| formula | symmetry | system | functional | remark | result |
|---|---|---|---|---|---|
| Cu₂InO₄ | I4₁/a | - | DFT-r2SCAN | - | highest magnetic moment on any atom 0.56 μ_B; spontaneous magnetization 0.00 T |
| pyrochlore Nd₂Pt₂O₇ | - | free holes | r²SCAN + SOC | The undoped crystal's own electrons and holes change the coefficient by 10 μV/K or more up to 10¹⁸ per cm³ at 900 K, and the second set's often at heavier doping and lower temperature too. Those values hang on the gap, and on giving electrons and holes the same relaxation time. r2SCAN usually makes a gap too narrow. In the DFT code and without spin-orbit coupling, HSE06 gives these bands a gap of 2.67 eV; The holes are so heavy that they may hop rather than move in bands, which the calculation assumes | S (900 K, doping 1e+18 cm⁻³) 322 μV K⁻¹; S (900 K, doping 1e+19 cm⁻³) 652 μV K⁻¹; S (900 K, doping 1e+20 cm⁻³) 462 μV K⁻¹; S (900 K, doping 1e+21 cm⁻³) 262 μV K⁻¹ |
| LaPtBi2 | P4/nmm | - | r²SCAN+rVV10 | - | N(E_F) with SOC 0.74 per eV per atom |
| Hf4GaC2Te | P-6m2 | - | DFT-r2SCAN | - | ΔE_f -0.86 eV atom⁻¹ |
| TlAgS | Pnma | - | r²SCAN + SOC | The undoped crystal's own electrons and holes change the coefficient by 10 μV/K or more up to 10¹⁸ per cm³ at 600 K and up to 10¹⁹ at 900 K, and the second set's often at heavier doping and lower temperature too. Those values, of which some even have their sign reversed, hang on the gap, and on giving electrons and holes the same relaxation time. r2SCAN usually makes a gap too narrow. HSE06 gives these bands a gap of 0.98 eV | undoped a-axis Seebeck coefficient at 300 K -692 μV K⁻¹; undoped a-axis Seebeck coefficient at 600 K -463 μV K⁻¹; undoped a-axis Seebeck coefficient at 900 K -393 μV K⁻¹; S_b (undoped, 300 K) -439 μV K⁻¹; S_b (undoped, 600 K) -185 μV K⁻¹; S_b (undoped, 900 K) -94 μV K⁻¹ |
| glassy Al₀.₄₈Ge₀.₄Zr₀.₁₂O₁.₇₆ | - | - | r²SCAN+rVV10 | a learned potential made the glass | density ρ 4.12 g cm⁻³ |
| V₁₂GaSi₃ | Pmmm | - | DFT-r2SCAN | - | 44 component of the elastic stiffness tensor in Voigt notation 68.2 GPa; 55 component of the elastic stiffness tensor in Voigt notation 70.4 GPa; 66 component of the elastic stiffness tensor in Voigt notation 71.0 GPa |
| Ca₃Er₂UN₆ | C2/m | - | DFT-r2SCAN | - | electron band mass 4.20 mₑ |
| SiGe₃N₄O₂ | P1 | neutral point defect v_N (site 4 of 4), cell size N_atoms = 30 | DFT-PBEsol | doubtful: the cell isn't fully relaxed | M_tot per cell 1 μ_B; largest local magnetic moment (spin contribution) 0.144 μ_B |
| Al₂GeTe (101) | I4̄2d | terminated by a half-occupied layer of Al over Te | r²SCAN+rVV10 | - | E − E_VBM of occupied surface states 0.32 eV; E_CBM − E_SS (lowest unoccupied surface state) 0.40 eV; azimuthally averaged tensile surface stress 2.0 N/m |
| Mg₂PtAg | Fm3̄m | - | DFT-r2SCAN | - | intrinsic resistivity at 300 K 4.7 μΩ·cm |
| BaCuBi₃ | Pmn2₁ | - | r²SCAN+rVV10 | - | bulk modulus B_0 49 GPa |
| P4₂/mnm ZnF₂(101) grown on P2₁ Te₂O₅(001) | - | - | r²SCAN+rVV10 with HSE06 band edges | - | valence band offset ΔE_v (positive if lower in the substrate) -1.27 eV; conduction band offset ΔE_c (positive if lower in the substrate) 1.54 eV |
| PtSnS | Pca2₁ | - | DFT-r2SCAN | - | 11 component of the elastic stiffness tensor in Voigt notation 238 GPa; 12 component of the elastic stiffness tensor in Voigt notation 70.8 GPa; 13 component of the elastic stiffness tensor in Voigt notation 67.9 GPa; 22 component of the elastic stiffness tensor in Voigt notation 248 GPa; 23 component of the elastic stiffness tensor in Voigt notation 66.7 GPa; 33 component of the elastic stiffness tensor in Voigt notation 239 GPa |
| ZrSiP₂ | Pm | - | DFT-r2SCAN | - | 46 component of the elastic stiffness tensor in Voigt notation 0.4 GPa |
| YPtP | P-6m2 | - | DFT-r2SCAN | - | imaginary dielectric function ε_2 (interband only) at 0.5 eV 14; imaginary dielectric function ε_2 (interband only) at 0.75 eV 21; imaginary dielectric function ε_2 (interband only) at 1 eV 12; imaginary dielectric function ε_2 (interband only) at 1.25 eV 6.1; imaginary dielectric function ε_2 (interband only) at 1.5 eV 14; imaginary dielectric function ε_2 (interband only) at 2 eV 12 |